La$_4$Pt$_2$O (space group I4/mmm)
functional: r²SCAN
plasma energy ħω_p: 2.75 eV
root mean square (RMS) electron velocity on the Fermi surface: 3.28 ×10⁵ m/s
interconnect figure of merit ρλ: 24.4 ×10⁻¹⁶ Ω m²
minimum unscreened plasma frequency: 1.49 eV
largest principal plasma frequency: 3.20 eV
electrical resistivity times electron mean free path (ρ·λ) for transport along the best axis: 18.9 ×10⁻¹⁶ Ω m²

KZn4P3 (space group R-3m), holes
functional: r2SCAN+SOC
remark: The undoped crystal's own electrons and holes change the coefficient by 10 μV/K or more up to 10¹⁸ per cm³ at 600 K and up to 10¹⁹ at 900 K, and the second set's often at heavier doping and lower temperature too. Those values, of which some even have their sign reversed, hang on the gap, and on giving electrons and holes the same relaxation time. r2SCAN usually makes a gap too narrow. HSE06 gives these bands a gap of 1.17 eV
maximum PF/τ at 300 K: 8.8 ×10¹⁰ W/(m K² s)
maximum PF/τ at 600 K: 19 ×10¹⁰ W/(m K² s)
maximum PF/τ at 900 K: 29 ×10¹⁰ W/(m K² s)

Bi$_2$WO$_4$(TeO$_3$)$_2$ (space group C2/c), O$_{i}$ defect
functional: r2SCAN+rVV10 with HSE06 band edges
remark: further charges may be stable
transition level (0/−2) above E$_v$: 1.82 eV
transition level (0/−2) below E$_c$: 2.08 eV

HfVFe$_4$ (space group F-43m)
functional: r²SCAN
total magnetic moment per atom: 1.06 μB/atom

Ta$_4$Co$_5$As$_5$ (space group I-4)
functional: r²SCAN
bulk modulus: 176 GPa

Hf$_4$In$_2$BN (space group P-3m1)
functional: r²SCAN
DOS at E$_F$ with SOC: 0.34 per eV per atom

CoIr$_6$Pt (space group C2/m)
functional: r²SCAN
⟨q$_{Bader}$⟩(Co): 0.60 e
⟨q$_{Bader}$⟩(Ir): -0.07 e
⟨q$_{Bader}$⟩(Pt): -0.16 e

Sr$_2$HoRuO$_6$ (space group P2$_1$/c)
functional: r²SCAN
DOS effective mass m$_d$* of the conduction band: 1.9 mₑ
effective density of states in the conduction band at 300 K: 6.7e+19 per cm³
energy offset of the next same-spin conduction band: 0.36 eV
effective hole mass: 3.4 mₑ
hole DOS effective mass: 4.9 mₑ
N$_V$ (300 K): 2.8e+20 per cm³

SrTiN$_2$ (space group P4/nmm)
functional: r²SCAN
cell volume per atom: 14.6 A^3/atom

Ag$_4$TeSe$_5$ (space group I4/m)
functional: WC
cell volume per atom: 21.0 A^3/atom

Ga$_7$P$_4$Sb$_3$ (space group R3m)
functional: TPSS
remark: doubtful: it includes the strain energy of another functional's geometry
formation energy per atom: -0.21 eV per atom

Ba$_2$Pd$_6$SiAs (space group R-3m)
functional: r²SCAN
remark: metallic, and in good metals electrons carry most of the heat
Pugh ratio (K/G): 3.78
longitudinal sound velocity: 4.01 km s⁻¹
sound velocity v$_T$ (shear mode): 1.77 km s⁻¹
average sound velocity: 2.00 km s⁻¹
θ$_{Debye}$: 215 K
minimal lattice thermal conductivity (k$_{min}$): 0.55 W/(m·K)

Ti$_5$Sn$_3$Si (space group P6$_3$/mcm)
functional: r²SCAN
d$_{NN}$(Ti–Si): 2.53 Å
nearest-neighbour Ti–Ti distance: 2.75 Å
d$_{NN}$(Ti–Sn): 2.85 Å

ZrPt3Al2 (space group P63/mmc), (10-14) surface, ending in Al over Pt
functional: r²SCAN
isotropic part of the surface stress tensor (positive for tension): 2.6 N/m

AgCoIrO$_6$ (space group P-31c)
functional: r2SCAN+U
V$_{zz}$ at the O nucleus: -7.29 ×10²¹ V/m²
η$_Q$(O): 0.66
O quadrupolar coupling constant C$_Q$ (absolute value): 4.51 MHz
position of the highest-frequency peak in the oxygen NQR spectrum: 1.26 MHz

YCuIn (space group P-62m)
functional: r²SCAN
temperature derivative of thermal pressure in the a direction at 300 K: 3.4 MPa/K
b-axis thermal pressure coefficient at 300 K: 3.4 MPa/K
c-axis thermal pressure coefficient at 300 K: 3.4 MPa/K